formula & symmetry & case & functional & remark & result \\
\hline
P3121 Te(10-10) on Pnma ThSe2(101) & - & - & r²SCAN+rVV10 & - & work of separation 0.33 J/m²; shortest distance across 3.17 Å; interface dipole -0.55 eV \\
Co2Ir & C2/m & 193Ir Mössbauer spectrum & DFT (r2SCAN) & - & isomer shift against Ir metal (Ir) 0.60 mm/s \\
HfSnSe2Te2 & C2/m, monoclinic & - & r²SCAN+rVV10 & doubtful: it includes the strain energy of another functional's geometry & energy of formation -0.73 eV per atom \\
Lu3AuO6 & P-1, triclinic & - & DFT (r2SCAN) & - & energy of formation -2.97 eV per atom \\
AgCuHgSnTe4 & I-4 & at 2 GPa & DFT (r2SCAN) & - & lowest optical phonon at the zone centre (negative if imaginary) 23.08 cm⁻¹ \\
RhIr(BO3)2 & R-3, rhombohedral & - & DFT (r2SCAN) & - & electrons per atom (filled shells, Rh 4d) 7.3; band centre from the valence band top (filled shells, Rh 4d) -2.58 eV; electrons per atom (filled shells, Ir 5d) 7.1; band centre from the valence band top (filled shells, Ir 5d) -2.34 eV; electrons per atom (filled shells, B 2p) 1.0; band centre from the valence band top (filled shells, B 2p) -6.98 eV \\
V2OF5 & P1, triclinic & - & r²SCAN+U & - & bulk modulus 29 GPa \\
NiSbF & Pmmn, orthorhombic & (010)-oriented surface, terminated by NiSbF over NiSbF & DFT (r2SCAN) & - & work function 4.96 eV \\